| crystal | symmetry | case | theory | remark | result |
|---|---|---|---|---|---|
| PdNiSr2P2 | P-6m2, hexagonal | - | DFT (r2SCAN) | - | absorptive part of the interband relative permittivity at 0.5 eV 5.4; absorptive part of the interband relative permittivity at 0.75 eV 18; absorptive part of the interband relative permittivity at 1 eV 11; absorptive part of the interband relative permittivity at 1.25 eV 10; absorptive part of the interband relative permittivity at 1.5 eV 11; absorptive part of the interband relative permittivity at 2 eV 5.8 |
| In3Ga2AsBi4 | Imm2, orthorhombic | - | DFT (r2SCAN) | metallic, and in good metals electrons carry most of the heat; the lattice part leaves out scattering by electrons, so may be too high | min. optical phonon freq. at Γ (imag. as negative) 22.67 1/cm; isotropic average of the lattice thermal conductivity tensor at 300 K 3.855 W/m-K; direction-averaged lattice contribution to the thermal conductivity at 300 K with every element isotopically pure 3.864 W/m-K |
| orthorhombic VInO4 | - | electrons | r2SCAN with spin–orbit coupling | - | max. power factor/τ (T = 300 K) 11 ×10¹⁰ W/(m K² s); max. power factor/τ (T = 600 K) 23 ×10¹⁰ W/(m K² s); max. power factor/τ (T = 900 K) 28 ×10¹⁰ W/(m K² s) |
| CdCN3H6Br3 | C2/c, monoclinic | - | r2SCAN+rVV10 | without LO-TO splitting | highest optical phonon frequency at Γ 3643 1/cm |
| NaH2PO4·H2O | Pna2_1, orthorhombic | - | hybrid DFT (HSE06) | - | calculated E_g (direct) 7.15 eV; calculated E_gap with SO coupling 7.15 eV |
| NpScLi2Cl8 | P2/m, monoclinic | - | r2SCAN+rVV10 | - | enthalpy of formation -2.3 eV per atom |
| InCuHf4N2 | P-6m2, hexagonal | - | DFT (r2SCAN) | - | hafnium 5d occupation number per atom 2.8; occupied Hf 5d band centre relative to E_F -2.79 eV; copper 3d occupation number per atom 9.6; occupied Cu 3d band centre relative to E_F -3.07 eV; indium 5s occupation number per atom 1.1; occupied In 5s band centre relative to E_F -5.81 eV |
| Al2Pt2Ir | P-3m1, trigonal | 5 GPa | hybrid DFT (HSE06) | without LO-TO splitting | highest optical phonon frequency at Γ 376 1/cm |
| CuRhGe | P4/nmm, tetragonal | - | DFT (r2SCAN) | - | bulk modulus B_0 187 GPa |
| GaCo4CuSe8 | F-43m, cubic | - | DFT (r2SCAN) | - | Cu RMS displacement per axis at 298 K 0.097 angstrom; Co RMS displacement per axis at 298 K 0.068 angstrom; Ga RMS displacement per axis at 298 K 0.080 angstrom; Se RMS displacement per axis at 298 K 0.072 angstrom |
| Si3C4 | Pbam | - | r2SCAN+rVV10 | - | enthalpy of formation -0.2 eV per atom |
| IrTcCeSi2 | I-4m2, tetragonal | - | DFT (r2SCAN) | - | net magnetic moment μ 0.2 μB per atom |
| RuNiLi4O6 | C2, monoclinic | - | r2SCAN+U | - | average Bader volume of Li 2.9 Å³; average Bader volume of Ni 7.5 Å³; average Bader volume of Ru 9.5 Å³; average Bader volume of O 12.5 Å³ |
| CoCaB | P4/nmm, tetragonal | - | r2SCAN+rVV10 | - | ρλ along the worst axis 105 ×10⁻¹⁶ Ω m² |
| Li4SrAs2 | R-3m | - | DFT (r2SCAN) | - | ab-plane effective electron mass 0.54 m₀; electron effective mass along c 0.31 m₀ |
| NbGaBa2O6 | P4/mmm, tetragonal | - | hybrid DFT (HSE06) | - | calculated min. direct gap 2.556 eV |
| Ga2Na8O7 | P2_1/c, monoclinic | cobalt replacing gallium (Co_Ga), 4e (0.19, 0.72, 0.15) | r2SCAN with HSE06 band edges | - | number of unpaired electrons per defect of charge +1 5; number of unpaired electrons per defect of charge 0 4; number of unpaired electrons per defect of charge -1 3 |
| PbCs2Cl6 | Fm-3m, cubic | - | AFQMC on cohesion (against r2SCAN+rVV10) | - | ΔE_coh (AFQMC − DFT) -0.01 eV per atom |
| IrNd2NaO6 (11-3) | P2_1/c, monoclinic | top layer O, then 2 O, from the bulk band edges | DFT (r2SCAN) | 4f levels left out | CBM depth below vacuum 4.2 eV |
| BiAcOS2 | P4/nmm, tetragonal | - | DFT (r2SCAN) | - | average net Bader charge per Bi atom 1.33 e; average net Bader charge per Ac atom 2.21 e; average net Bader charge per O atom -1.43 e; average net Bader charge per S atom -1.06 e |
| GeV3O9 | P4/ncc, tetragonal | - | r2SCAN+U | - | net magnetic moment μ 0.0 μB per atom |
| GaIn3K2Br6 | C2/m, monoclinic | - | r2SCAN+rVV10 | - | hole effective mass along c 0.38 m₀; hole mass along the b-axis 0.39 m₀; effective mass of holes normal to the (100) plane 11 m₀ |
| Ru2MgSr6O12 | C2/m, monoclinic | T/K = 600 | DFT (r2SCAN) | - | wavenumber below which vibrational modes carry 50% of the heat current 54 1/cm; wavenumber below which vibrational modes carry 90% of the heat current 393 1/cm |
| Zr2Hf3Mg2 | Cmmm, orthorhombic | - | DFT (r2SCAN) | - | unscreened plasma frequency 3.51 eV; Fermi velocity v_F (rms) 3.73 ×10⁵ m/s; interconnect figure of merit ρλ 17.0 ×10⁻¹⁶ Ω m²; minimum plasma frequency 2.64 eV; Drude plasma energy (maximum over directions) 3.88 eV; ρλ product along the best axis 12.8 ×10⁻¹⁶ Ω m² |
| LuPdAs | P-62m | - | DFT (r2SCAN) | - | electric field gradient (EFG) V_zz at lutetium nuclei 4.61 ×10²¹ V/m²; Lu quadrupolar asymmetry parameter η_Q 0.77; Lu quadrupolar coupling constant C_Q (absolute value) 389 MHz; highest zero-field quadrupole resonance frequency of the Lu nuclei 78.1 MHz |
| Fr8AmO6 | R-3 | - | r2SCAN+rVV10 | - | Am 6d projected DOS at the Fermi level (states/eV per Am atom) 0.00; Am 5f projected DOS at the Fermi level (states/eV per Am atom) 0.75; O 2p projected DOS at the Fermi level (states/eV per O atom) 0.070 |
| ZnMgSe2 (010) | Pmn2_1, orthorhombic | top layer ZnSe, then MgSe, from the bulk band edges | hybrid DFT (HSE06) | - | surface ionization potential (IP) 6.8 eV |
| K2PbO3 | Cmc21 | - | DFT (r2SCAN) | signs depend on the cell's orientation | linear electrooptic coefficient r42 (ionic term) 0.99 pm/V; linear electrooptic coefficient r23 (ionic term) -0.25 pm/V; linear electrooptic coefficient r51 (ionic term) -0.67 pm/V; linear electrooptic coefficient r13 (ionic term) 0.38 pm/V; linear electrooptic coefficient r33 (ionic term) 0.98 pm/V |
| SrB2S4 | P2_1/c, monoclinic | antisite boron on the sulfur sublattice (B_S), 4e (0.47, 0.2, 0.06) | r2SCAN with HSE06 band edges | further charges may be stable | ZPL energy for hole capture by the -1 charge state 2.13 eV; relaxation energy E_rel (hole capture, initial charge -1) 0.54 eV; mean phonon energy ħω for hole capture at q = -1 57 meV; ΔE_b (classical, nonradiative hole capture, q = -1) 1.19 eV; E_em (radiative h⁺ capture, initial charge -1) 1.60 eV; emission linewidth at 300 K for hole capture by the -1 charge state 0.46 eV |
| RbNp(AsO4)2 | R-3 | - | r2SCAN+U | - | energy above the convex hull 12 meV per atom; crystallographic density D_x 4.75 g/cm^3 |
| wurtzite GaN | P6_3mc, hexagonal | titanium interstitial (Ti_i) | hybrid DFT (HSE06) | - | ZPL energy for hole capture by the +2 charge state 1.79 eV; mean phonon energy ħω for hole capture at q = +2 67 meV; E_em (radiative h⁺ capture, initial charge +2) 1.11 eV; emission linewidth at 300 K for hole capture by the +2 charge state 0.54 eV |
| Te4O9 | R-3, rhombohedral | holes | r2SCAN with spin–orbit coupling | - | S (300 K, doping 1e+18 cm⁻³) 713 μV K⁻¹; S (300 K, doping 1e+19 cm⁻³) 515 μV K⁻¹; S (300 K, doping 1e+20 cm⁻³) 318 μV K⁻¹; S (300 K, doping 1e+21 cm⁻³) 134 μV K⁻¹ |